Simulation summary

Ra6TeS5 in C2/m; r2SCAN+rVV10; energy above hull: 25 meV/atom; cohesive energy: 4.54 eV/atom; density: 6.07 g/cm³; formation energy with spin-orbit coupling: -2.214 eV/atom
CsPbInSe3 in Cmcm; r2SCAN+rVV10; energy above hull: 59 meV/atom; cohesive energy: 3.38 eV/atom; density: 5.63 g/cm³; formation energy with spin-orbit coupling: -0.898 eV/atom